When antisite P on the In sublattice (P_In) in Ca3InP3 in Pnma is calculated with DFT-HSE06 (remark: further charges may be stable), the (+2/0) charge transition level above the VBM is 0.71 eV, the (+2/0) charge transition level below the CBM is 0.97 eV, the (0/-1) charge transition level above the VBM is 1.24 eV, the (0/-1) charge transition level below the CBM is 0.43 eV, the (-1/-2) charge transition level above the VBM is 1.25 eV and the (-1/-2) charge transition level below the CBM is 0.43 eV.

When F on C's site in B4C in Cm (site 2a at 0.82 0 0.7) is calculated with DFT-HSE06, the (+1/-1) charge transition level above the VBM is 1.84 eV and the (+1/-1) charge transition level below the CBM is 1.95 eV.

We ran r2SCAN with HSE06 band edges on the Hf vacancy (V_Hf) in Li2HfO3 in C2/c and found that its (+4/+3) charge transition level above the VBM is 0.80 eV, its (+4/+3) charge transition level below the CBM is 5.22 eV, its (+1/0) charge transition level above the VBM is 1.08 eV, its (+1/0) charge transition level below the CBM is 4.94 eV, its (-3/-4) charge transition level above the VBM is 2.32 eV and its (-3/-4) charge transition level below the CBM is 3.70 eV.

We ran DFT-HSE06 on Al on the Mg site (Al_Mg) in MgZnSe2 in I-42d and found that its (+1/0) charge transition level above the VBM is 3.02 eV and its (+1/0) charge transition level below the CBM is 0.04 eV.

We ran DFT-HSE06 on W on Hf's site next to interstitial H in monoclinic HfO2 in P21/c and found that its (0/-1) charge transition level above the VBM is 4.69 eV and its (0/-1) charge transition level below the CBM is 1.00 eV.

We ran DFT-HSE06 on C on the Zr site (C_Zr) in monoclinic ZrO2 in P2_1/c and found that its (0/-2) charge transition level above the VBM is 4.44 eV, its (0/-2) charge transition level below the CBM is 0.82 eV, its (-2/-3) charge transition level above the VBM is 4.85 eV and its (-2/-3) charge transition level below the CBM is 0.41 eV.

We ran DD-RSH-CAM on P on the Si site (P_Si) in BaRh2Si9 in C2/c (site multiplicity 4, Wyckoff letter e, coordinates 0 0.75 0.25) (remark: further charges may be stable) and found that its (+1/0) charge transition level above the VBM is 0.17 eV and its (+1/0) charge transition level below the CBM is 0.00 eV.

When N on the O site (N_O) in Na2HgO2 in I4/mmm is calculated with DFT-HSE06, the (+2/+1) charge transition level above the VBM is 0.65 eV, the (+2/+1) charge transition level below the CBM is 2.30 eV, the (+1/0) charge transition level above the VBM is 1.00 eV, the (+1/0) charge transition level below the CBM is 1.96 eV, the (0/-1) charge transition level above the VBM is 2.52 eV and the (0/-1) charge transition level below the CBM is 0.44 eV.